First-principles data

HfNbO4 (P21/c)
functional: MACE-MPA-0 (machine-learned potential)
cell volume V: 150.4 Å³
number of atoms in the cell: 12

orthorhombic Bi$_2$Se$_3$ (Pnma, orthorhombic)
functional: GFN1-xTB (tight binding)
remark: doubtful: it relaxed to a cell whose proportions differ from the given one's by over 8%
unit cell volume (Z = 4): 503.0 Å³
volume per atom: 25.15 Å³

GeHCl$_3$ (Pnma, orthorhombic)
functional: r2SCAN+rVV10
conventional cell volume (Z = 4): 476.6 Å³
volume per atom: 23.83 Å³

LuSiGeNbO$_8$ (I$\bar{4}$m2, tetragonal)
functional: LDA
unit cell volume (Z = 2): 262.7 Å³
volume per atom: 10.94 Å³

LiCaBi (Pnma)
functional: r2SCAN+rVV10
conventional cell volume (Z = 4): 307.4 Å³
volume per atom: 25.62 Å³

In$_3$PdCa$_3$Ge$_2$ (P$\bar{6}$2m, hexagonal)
functional: r2SCAN
unit cell volume (9 atoms): 206.9 Å³
volume per atom: 22.99 Å³

In$_5$P$_3$As$_2$ (I$\bar{4}$m2, tetragonal)
functional: LDA
unit-cell volume: 511.8 Å³
number of formula units Z: 2

Co3Ga (Fm-3m)
functional: r2SCAN
unit cell volume: 182.6 Å³
number of formula units Z: 4

Pt$_3$ZrSe$_6$Te$_2$ (P3m1, trigonal)
functional: rev-vdW-DF2
cell volume V (Z = 1): 276.6 Å³

MnCl (Pm$\bar{3}$m, cubic)
functional: r2SCAN+U+rVV10
cell volume V (2 atoms): 43.00 Å³

Ge2Si (P3m1)
functional: GFN1-xTB (tight binding)
unit cell volume: 141.2 Å³
number of formula units Z: 2

SnVF8 (Pmna)
functional: r2SCAN+U+rVV10
unit cell volume: 255.4 Å³
number of atoms in the cell: 20
volume per atom: 12.77 Å³

RhRuTiGe (F$\bar{4}$3m, cubic)
functional: PBEsol
unit-cell volume (16 atoms): 220.8 Å³

GaMo$_2$B (P6$_3$/mmc, hexagonal)
functional: PET-MAD-S 1.6 (machine-learned potential)
unit cell volume: 108.5 Å³
number of formula units Z: 2
volume per atom: 13.56 Å³

MnYSr$_2$O$_5$ (P$\bar{4}$2$_1$m, tetragonal)
functional: r2SCAN+U
volume of the conventional unit cell (36 atoms): 503.6 Å³
volume per atom: 13.99 Å³

Ti6MnGe (Pmma)
functional: r2SCAN
cell volume: 263.2 Å³
number of atoms in the cell: 16

CuBr (P6$_3$/mmc, hexagonal)
functional: r2SCAN+D4
unit cell volume: 86.24 Å³
number of atoms in the cell: 4
volume per atom: 21.56 Å³

GaMo$_5$Nb$_6$ (Immm, orthorhombic)
functional: r2SCAN
unit-cell volume: 400.3 Å³
number of formula units Z: 2
volume per atom: 16.68 Å³

AlTlTe$_2$ (I$\bar{4}$2d, tetragonal)
functional: HSEsol
unit cell volume: 533.6 Å³
number of atoms in the cell: 16

W$_2$NbTa (Pm, monoclinic)
functional: PET-MAD-S 1.6 (machine-learned potential)
volume of the conventional unit cell: 67.65 Å³
number of atoms in the cell: 4

orthorhombic GeS (Pnma, orthorhombic)
functional: r2SCAN
cell volume V (8 atoms): 172.9 Å³

Ga$_3$Nb$_3$Ti$_3$ZrHf$_2$ (Cmm2, orthorhombic)
functional: BEEF-vdW
volume of the unit cell (24 atoms): 436.3 Å³

ZrIrP$_2$ (P4/nmm, tetragonal)
functional: PBEsol
unit cell volume: 125.0 Å³
number of atoms in the cell: 8

HgCd$_2$MgTe$_4$ (Amm2, orthorhombic)
functional: PBE
volume of the conventional unit cell: 574.7 Å³
number of formula units Z: 2
volume per atom: 35.92 Å³

Ir$_{12}$Y$_2$Si$_7$ (P$\bar{3}$, trigonal)
functional: r2SCAN
cell volume V: 314.4 Å³
number of atoms in the cell: 21

TiO$_2$-II
functional: PBEsol
unit cell volume (12 atoms): 122.0 Å³
volume per atom: 10.16 Å³

BiGaTe$_2$ (C2/m, monoclinic)
functional: MACE-MPA-0 (machine-learned potential)
unit-cell volume (8 atoms): 257.3 Å³

RuTa$_4$Hf (P4mm, tetragonal)
functional: r2SCAN
cell volume (6 atoms): 106.1 Å³
volume per atom: 17.69 Å³

NiCoMn$_2$Sb$_2$ (P$\bar{4}$m2, tetragonal)
functional: PBE
volume of the unit cell: 100.4 Å³
number of formula units Z: 1

AlLuZnSe$_4$ (I$\bar{4}$, tetragonal)
functional: r2SCAN
unit-cell volume (14 atoms): 383.9 Å³

NiAuB (P4/nmm)
functional: r2SCAN
unit cell volume: 67.92 Å³
number of atoms in the cell: 6
volume per atom: 11.32 Å³

Sn$_2$CoLa (Cmcm, orthorhombic)
functional: r2SCAN
unit cell volume (16 atoms): 382.6 Å³